Simulation summary

Within r2SCAN, SrFe4Al8 in I4/mmm is found to have a dNN(Fe–Fe) of 2.53 Å, a Fe–Al nearest-neighbor distance of 2.56 Å and a Sr–Al nearest-neighbor distance of 3.05 Å. Cu2Sb in P4/nmm was studied in r2SCAN, where its dNN(Cu–Cu) equals 2.57 Å and its Cu–Sb nearest-neighbor distance equals 2.64 Å. Within r2SCAN+rVV10, LaSeF in P63/mmc is found to have a La–F nearest-neighbor distance of 2.50 Å and a La–Se nearest-neighbor distance of 2.98 Å. Within r2SCAN, La3Ni3Al2 in Pnma is found to have a Ni–Al nearest-neighbor distance of 2.37 Å and a La–Ni nearest-neighbor distance of 2.72 Å. Within r2SCAN, Ti5Ge3N in P63/mcm is found to have a Ti–N nearest-neighbor distance of 2.14 Å, a Ti–Ge nearest-neighbor distance of 2.62 Å and a dNN(Ti–Ti) of 2.62 Å. C4H7N3O in P21/c was studied in r2SCAN+rVV10, where its H–O nearest-neighbor distance equals 1.00 Å, its C–H nearest-neighbor distance equals 1.08 Å and its C–N nearest-neighbor distance equals 1.31 Å. BiPt4Te8 in R-3m was studied in r2SCAN+rVV10, where its Pt–Te nearest-neighbor distance equals 2.71 Å and its Bi–Te nearest-neighbor distance equals 3.12 Å. CeAc2UO8 in P2/m was studied in r2SCAN, where its U–O nearest-neighbor distance equals 2.07 Å, its Ce–O nearest-neighbor distance equals 2.18 Å and its Ac–O nearest-neighbor distance equals 2.50 Å. Within r2SCAN, MoRh6Ga in P4/mmm is found to have a dNN(Rh–Rh) of 2.67 Å, a Mo–Rh nearest-neighbor distance of 2.68 Å and a Rh–Ga nearest-neighbor distance of 2.70 Å. Ba3AlGe3 in Imm2 was studied in r2SCAN, where its Al–Ge nearest-neighbor distance equals 2.54 Å, its dNN(Ge–Ge) equals 2.60 Å, its Ba–Ge nearest-neighbor distance equals 3.45 Å and its Ba–Al nearest-neighbor distance equals 3.49 Å. PdSe in P63/mmc was studied in r2SCAN, where its Pd–Se nearest-neighbor distance equals 2.64 Å. Within r2SCAN, K2TlAgF6 in P21/c is found to have a Tl–F nearest-neighbor distance of 2.18 Å, an Ag–F nearest-neighbor distance of 2.39 Å and a K–F nearest-neighbor distance of 2.64 Å. Within r2SCAN+U, Li3Cu4CrO8 in C2/m is found to have a Cu–O nearest-neighbor distance of 1.91 Å, a Cr–O nearest-neighbor distance of 1.94 Å and a Li–O nearest-neighbor distance of 2.06 Å. Within r2SCAN+U, RbNiTc2O8 in C2/m is found to have a Tc–O nearest-neighbor distance of 1.72 Å, a Ni–O nearest-neighbor distance of 2.00 Å and a Rb–O nearest-neighbor distance of 2.95 Å. Within r2SCAN+rVV10, C7H9NO2 in P-1 is found to have a H–O nearest-neighbor distance of 0.98 Å, a C–H nearest-neighbor distance of 1.08 Å and a C–N nearest-neighbor distance of 1.34 Å. Within r2SCAN, Ca2RhPt4Ge3 in P-4m2 is found to have a Pt–Ge nearest-neighbor distance of 2.38 Å, a Rh–Pt nearest-neighbor distance of 2.62 Å and a Ca–Pt nearest-neighbor distance of 3.06 Å. Within r2SCAN, RhPt12In3 in P4/mmm is found to have a dNN(Pt–Pt) of 2.76 Å, a Rh–Pt nearest-neighbor distance of 2.76 Å and a Pt–In nearest-neighbor distance of 2.83 Å. Hf4C2AsP in P-6m2 was studied in r2SCAN, where its Hf–C nearest-neighbor distance equals 2.33 Å, its Hf–P nearest-neighbor distance equals 2.64 Å and its Hf–As nearest-neighbor distance equals 2.71 Å. Mg4Rh2Ag in R-3m was studied in r2SCAN, where its Mg–Rh nearest-neighbor distance equals 2.62 Å and its Mg–Ag nearest-neighbor distance equals 2.77 Å. Within r2SCAN, CaMgGe in P-62m is found to have a Mg–Ge nearest-neighbor distance of 2.78 Å and a Ca–Ge nearest-neighbor distance of 3.09 Å. CoH4C6O3 in P-1 was studied in r2SCAN+rVV10, where its H–C nearest-neighbor distance equals 1.08 Å, its C–O nearest-neighbor distance equals 1.15 Å, its dNN(C–C) equals 1.42 Å and its Co–C nearest-neighbor distance equals 1.75 Å. Within r2SCAN, Tm5Co4Si14 in P21/c is found to have a Co–Si nearest-neighbor distance of 2.26 Å, a dNN(Si–Si) of 2.39 Å and a Tm–Si nearest-neighbor distance of 2.86 Å. Sc12Co6Si in Im-3 was studied in r2SCAN, where its dNN(Co–Co) equals 2.13 Å, its Sc–Co nearest-neighbor distance equals 2.46 Å and its Sc–Si nearest-neighbor distance equals 3.14 Å. Within r2SCAN, Ba2CaWN4 in Pbca is found to have a W–N nearest-neighbor distance of 1.87 Å, a Ca–N nearest-neighbor distance of 2.41 Å and a Ba–N nearest-neighbor distance of 2.68 Å.